{"formula": "Zn8Au3Ag", "sg": "No. 69", "xc": "r2SCAN meta-GGA", "calculated energy gap [eV]": 0.00}